Simulation summary

- DyPmTl2S4 (#10): r²SCAN+rVV10 (remark: 4f levels left out) E_above_hull 3 meV atom⁻¹, D_calc 6.63 g/cc, DFT+SOC formation energy -1.678 eV/atom
- AgBaB3S6 (#9): r²SCAN E_above_hull 0.0 meV atom⁻¹, cohesion energy 4.62 eV/atom, D_calc 3.11 g/cc
- BaKAs (#194): r²SCAN+rVV10 E_above_hull 0.0 meV atom⁻¹, cohesion energy 3.09 eV/atom, D_calc 4.25 g/cc
- SnKH3 (#11): r²SCAN E_above_hull 46 meV atom⁻¹, cohesion energy 2.34 eV/atom, D_calc 2.79 g/cc, DFT+SOC formation energy -0.114 eV/atom
- SrSiP2 (C2/c): r²SCAN E_above_hull 0.0 meV atom⁻¹, cohesion energy 4.15 eV/atom, D_calc 3.20 g/cc
- RbC2N7O6 (#2): r²SCAN E_above_hull 732 meV atom⁻¹, cohesion energy 4.24 eV/atom, D_calc 2.31 g/cc
- C13H11NOS (#4): r²SCAN+rVV10 E_above_hull 172 meV atom⁻¹, cohesion energy 5.14 eV/atom, D_calc 1.48 g/cc
- C9H13NO5 (P-1): r²SCAN+rVV10 E_above_hull 268 meV atom⁻¹, cohesion energy 4.60 eV/atom, D_calc 1.48 g/cc
- UKSe2Cl (#11): r²SCAN+rVV10 E_above_hull 49 meV atom⁻¹, cohesion energy 4.51 eV/atom, D_calc 4.96 g/cc, DFT+SOC formation energy -1.775 eV/atom
- Na4Ge2S5 (P-1): r²SCAN E_above_hull 0.0 meV atom⁻¹, cohesion energy 3.48 eV/atom, D_calc 2.71 g/cc
- C11H15N3O6 (#2): r²SCAN+rVV10 E_above_hull 281 meV atom⁻¹, cohesion energy 4.67 eV/atom, D_calc 1.56 g/cc
- CsIn3 (I-4m2): r²SCAN E_above_hull 0.0 meV atom⁻¹, cohesion energy 2.25 eV/atom, D_calc 5.53 g/cc
- SrS2O7 (P-1): r²SCAN E_above_hull 16 meV atom⁻¹, cohesion energy 4.68 eV/atom, D_calc 2.32 g/cc
- C9H9Cl3 (P-1): r²SCAN+rVV10 E_above_hull 119 meV atom⁻¹, cohesion energy 4.65 eV/atom, D_calc 1.68 g/cc
- CuCeRb2F8 (#2): r²SCAN E_above_hull 51 meV atom⁻¹, cohesion energy 4.51 eV/atom, D_calc 4.43 g/cc
- CrCu6O8 (#200): r²SCAN+U E_above_hull 141 meV atom⁻¹, D_calc 5.95 g/cc
- AcLiCl4 (#88): r²SCAN+rVV10 E_above_hull 30 meV atom⁻¹, cohesion energy 4.44 eV/atom, D_calc 4.02 g/cc, DFT+SOC formation energy -2.650 eV/atom
- BaCuZn2F8 (P-1): r²SCAN E_above_hull 102 meV atom⁻¹, cohesion energy 4.05 eV/atom, D_calc 4.60 g/cc
- Mo3U3Cs4O20 (#1): r²SCAN E_above_hull 0.0 meV atom⁻¹, cohesion energy 5.79 eV/atom, D_calc 5.34 g/cc, DFT+SOC formation energy -2.713 eV/atom
- YAgMo2O8 (C2/m): r²SCAN E_above_hull 0.0 meV atom⁻¹, cohesion energy 5.74 eV/atom, D_calc 5.66 g/cc
- C7H12NO5P (P-1): r²SCAN+rVV10 E_above_hull 138 meV atom⁻¹, cohesion energy 4.65 eV/atom, D_calc 1.64 g/cc
- NbTl2FrS4 (#121): r²SCAN+rVV10 E_above_hull 24 meV atom⁻¹, D_calc 5.65 g/cc, DFT+SOC formation energy -0.943 eV/atom
- Cr3LiFr2F12 (#166): r²SCAN+U E_above_hull 0.0 meV atom⁻¹, D_calc 5.08 g/cc, DFT+SOC formation energy -3.113 eV/atom
- TiCaRbBr6 (#15): r²SCAN+U+rVV10 E_above_hull 35 meV atom⁻¹, D_calc 3.40 g/cc